- chalcopyrite CdGeP2 (I-42d), (211) surface: r2SCAN+rVV10 surface energy 0.95 J/m^2
- In2SnBi2 (C2/m, no. 12): r2SCAN+rVV10 modulus of rigidity 8 GPa, Young's modulus (Y) 22 GPa
- Ag4Au8In (Pmm2): DFT (r2SCAN) ε_2 at 0.5 eV excluding the intraband (Drude) term 103, ε_2 at 0.75 eV excluding the intraband (Drude) term 54, ε_2 at 1 eV excluding the intraband (Drude) term 36, ε_2 at 1.25 eV excluding the intraband (Drude) term 19, ε_2 at 1.5 eV excluding the intraband (Drude) term 12, ε_2 at 2 eV excluding the intraband (Drude) term 4.7
- RuAl/GaP(001) metal-semiconductor junction: DFT (r2SCAN) specific interfacial energy 0.94 J/m^2
- Ti9ZnBi2 (P4/mmm, no. 123): DFT (r2SCAN) N(E_F) 0.83 per eV per atom
- Mo5B2P (I4/mcm, no. 140): DFT (r2SCAN) elastic constant C11 489 GPa, elastic constant C12 181 GPa, elastic constant C13 226 GPa, elastic constant C33 381 GPa, elastic constant C44 143 GPa, elastic constant C66 141 GPa
- BaCeCuSeS2 (Cmcm): r2SCAN+rVV10 energy above hull (E_hull) 16 meV/atom, cohesive energy 5.17 eV per atom, ρ 5.21 g/cm^3
- CaMnFeF6 (P42nm, no. 102): r2SCAN+U per-axis rms displacement of Ca atoms from equilibrium at 0 K 0.050 angstrom, per-axis rms displacement of Mn atoms from equilibrium at 0 K 0.046 angstrom, per-axis rms displacement of Fe atoms from equilibrium at 0 K 0.044 angstrom, per-axis rms displacement of F atoms from equilibrium at 0 K 0.069 angstrom
- MgAg(110) [Pm-3m]/MgBr2(0001) [P-3m1]: r2SCAN+rVV10 closest atomic contact across the interface 3.34 angstrom, interface dipole potential step ΔV 0.683 eV
- ZrAuAl (P63/mmc, no. 194), -1.5% [11-20] uniaxial strain: hybrid DFT (HSE06) lowest optical phonon frequency at Γ (imaginary shown as negative) -129.6 cm^-1
- Ni3PtSi4 (Pm), (001) surface, ending in half a plane of Si over Ni, Ni, Si and Si: DFT (r2SCAN) work function 4.56 eV
- InAlS3 (Cmc21, no. 36), for T = 300 K: r2SCAN+rVV10 median speed of the phonons responsible for heat conduction along the easiest heat-flow direction 2.1 km s⁻¹, κ-weighted median phonon lifetime for transport along the most conductive direction 6.6 ps